First-principles data

DFT (r2SCAN) run on NbTa24W7 in Fmmm, no. 69 finished: volume of the conventional unit cell = 2241 Å³, number of atoms in the cell = 128
PET-OMAD-S (machine-learned potential) run on Ga2PSb in Cm, no. 8 finished: unit-cell volume = 382.0 Å³, number of formula units Z = 4
HSEsol run on Al2Ba3Sb4 in Pnma, no. 62 finished: cell volume (36 atoms) = 1218 Å³
DFT (LDA) run on B2S2SeTe in P-1, no. 2 finished: unit cell volume = 267.6 Å³, number of formula units Z = 2
DFT-PBE run on Na2S4WZr in P-6m2, no. 187 finished: cell volume V (Z = 1) = 151.9 Å³, volume per atom = 18.99 Å³
r²SCANh run on Ag15Ir15Pd2S32 in R-3m, no. 166 finished: cell volume (hexagonal axes, 192 atoms) = 3736 Å³
SevenNet-0 (machine-learned potential) run on Co2P2Ti in I4/mmm, no. 139 finished: volume of the unit cell (Z = 2) = 122.0 Å³
r²SCAN+rVV10 run on V2O5·3H2O in C2 finished: conventional cell volume = 688.6 Å³, number of atoms in the cell = 64